DFT results

HfZrO₄ (hafnium zirconate) (No. 7), Si replacing Hf neighboring interstitial O, an ordered alloy; HSE06 hybrid DFT (remark: some electrons of Si_Hf–O_i(-4) may be the host's own; Si_Hf–O_i(-4) may not be converged; shallow levels aren't counted); minimum stable defect charge q: -4 e